DFT results

orthorhombic CaY₂Mg₂ [Cmcm] by r2SCAN meta-GGA → bulk modulus B0 36 GPa
rhombohedral Sc₂CS [R3̄m], V(C)⁰, 28-site supercell, all Δμ = 0 relative to the elemental phases by DFT-LDA (remark: doubtful: it includes the strain energy of another functional's geometry) → formation enthalpy 0.9 eV
SrCuGe [P63/mmc], +1.6% biaxial strain in the (11-20) plane by PET-MAD-S 1.6 (machine-learned potential) → softest optical mode frequency at q = 0 (negative if unstable) 67.43 cm^-1
ZrTi3Co2 [Cmcm] by r2SCAN meta-GGA (remark: metallic, and in good metals electrons carry most of the heat) → Pugh's ratio B/G 4.09, longitudinal elastic wave velocity (vl) 5.47 km s⁻¹, transverse speed of sound 2.35 km s⁻¹, vm 2.66 km s⁻¹, Debye temp. 316 K, amorphous limit of the lattice thermal conductivity 0.91 W/(m·K)
tetragonal La₂Ir₄GaSi₃ [P4̄m2] by r2SCAN meta-GGA → DOS at the Fermi level 0.58 per eV per atom
cubic Ra₂MgTeO₆ [Fm3̄m] by r2SCAN meta-GGA → conduction-band effective mass 0.34 m_e
orthorhombic Ta₅Nb [Cmmm] by r2SCAN meta-GGA → stiffness matrix element C44 56.1 GPa, stiffness matrix element C55 66.6 GPa, stiffness matrix element C66 63.9 GPa
YSb/AlGaSb₂(001) metal-semiconductor junction by r2SCAN meta-GGA → interface energy per unit area 0.508 J/m2
Zr5Si2Sb2 [Cmce] by r2SCAN meta-GGA → unscreened free-electron (Drude) plasma energy 2.03 eV, lowest principal unscreened plasma frequency 1.81 eV, energy of the lowest plasmon mode 17.29 eV, fraction of incident sunlight absorbed by an opaque specimen 48 %, daylight transmittance of a 10 nm film 31 %, spectral width of the hyperbolic regime 0.00 eV
tetragonal silver tetrathiotungstate [P4̄2m] by r2SCAN and r2SCAN+rVV10 → static dielectric constant 5
monoclinic Ge(SO₃)₂ [P2₁/c], N(O), 4e Wyckoff site, (x, y, z) = (0.28, 0.17, 0.97) by r2SCAN with HSE06 band edges → number of unpaired electrons in the +1 charge state 0.00, number of unpaired electrons in the 0 charge state 1, number of unpaired electrons in the -1 charge state 0.00
tetragonal La₂ScAl₂ [P4/mbm] by r2SCAN meta-GGA → interband ε2 at 3 eV 10, interband ε2 at 5 eV 8.6
monoclinic CaPt₂Al₃ [C2/m] by r2SCAN meta-GGA → spectral width of the hyperbolic regime 0.00 eV, average interband contribution to Im(ε) in the 800–2500 nm range 51
trigonal Ge₃Si₂O(PO₄)₆ [P3̄1c] by r2SCAN meta-GGA → silicon electric field gradient (Vzz) -0.55 ×10²¹ V/m², EFG asymmetry (Si) 0.00, phosphorus electric field gradient (Vzz) 3.33 ×10²¹ V/m², EFG asymmetry (P) 0.40
La2PtCu3Al4 [P-4m2] by r2SCAN meta-GGA → CIE 1976 lightness 78, colour parameter a* 1, b* 1, CIE 1976 a,b chroma 2
tetragonal MnNi₁₂In₃ [P4/mmm] by r2SCAN meta-GGA → (ρλ)_max (worst transport axis) 16.8 ×10⁻¹⁶ Ω m², transport spin polarization Pt 38 %
Sr3Al2SnO9 [P-3m1], neutral O interstitial, 45-atom cell by HSEsol → mean density of states in a window of roughly ±0.4 eV centred on EF 0.369 states/eV per atom
rhombohedral La₂GeI₂(0001) with a C15 PrMg₂(111) overlayer by r2SCAN+rVV10 with HSE06 band edges (remark: this method failed a lab check: a barrier's change between two metals on one substrate; 4f levels left out) → electron injection barrier -0.11 eV, hole injection barrier 0.75 eV
orthorhombic Na₂NiPdF₈ [Cmmm] by r2SCAN+U → net magnetization 0.15 T
monoclinic Li₄NiFeO₆ [C2] by r2SCAN+U → Ni 3d PDOS per atom integrated over occupied states 8.0, centre of gravity of the occupied Ni 3d states with respect to the top of the valence band -4.02 eV, Fe 3d PDOS per atom integrated over occupied states 5.9, centre of gravity of the occupied Fe 3d states with respect to the top of the valence band -3.91 eV, O 2p PDOS per atom integrated over occupied states 5.1, centre of gravity of the occupied O 2p states with respect to the top of the valence band -2.90 eV
monoclinic NiCo₂IrSe₈ [P2/m] by r2SCAN meta-GGA → DOS at the Fermi level 0.23 per eV per atom
tetragonal KMnTe₂ [I4̄m2] by r2SCAN meta-GGA → largest atom-resolved magnetic moment 4.15 μB, net magnetization 0.35 T, absolute value of the spin polarization at EF 100 %, E(lowest non-FM order) − E(FM) 33 meV per magnetic atom
LaMnB4 [Pbam] by r2SCAN meta-GGA → stiffness matrix element C44 153 GPa, stiffness matrix element C55 152 GPa, stiffness matrix element C66 113 GPa
tetragonal Sc₂MgPt₉ [P4/mmm] by r2SCAN meta-GGA → volume per atom 16 Å^3/atom
monoclinic Ba₂AuGa [P2₁/m] by r2SCAN meta-GGA → Ga 4p PDOS per atom integrated over occupied states 3.2, Ga 4p-band center vs. EF (occupied states) -1.44 eV
I4/mmm Sr4P2O(001) on I41/a BaWO4(001) by r2SCAN+rVV10 with HSE06 band edges → hole barrier from the film into the substrate 4.02 eV, electron barrier from the substrate into the film -0.29 eV
tetragonal SrMg₂PtGe [I4mm] by r2SCAN meta-GGA → volume per atom 22 Å^3/atom
marcasite chromium diantimonide by PBE0 → a 6.181 angstrom, b 6.990 angstrom, cell parameter along the c axis 3.258 angstrom [experimental value: a = 6.02 Å (γ oP6, on the paper's own axes)]
tetragonal AgInS₂(110) on a cubic BaSnO₃(110) substrate by r2SCAN+rVV10 with HSE06 band edges → hole barrier from the film into the substrate 1.91 eV, electron barrier from the substrate into the film 0.780 eV
hexagonal Re(0001)/cubic BeSe(111)B stack, coincidence cell 2 by r2SCAN+rVV10 (remark: this method failed a lab check: work of separation) → work of separation (WoS) 1.60 J/m2
monoclinic Cs₂KLaBr₆ [P2₁/c] by r2SCAN+rVV10 → centre of gravity of the occupied La 4f states with respect to the top of the valence band -0.39 eV, Br 4p PDOS per atom integrated over occupied states 5.6, centre of gravity of the occupied Br 4p states with respect to the top of the valence band -0.65 eV
monoclinic La₃NiRh [C2/m] by r2SCAN meta-GGA → stiffness matrix element C46 3.6 GPa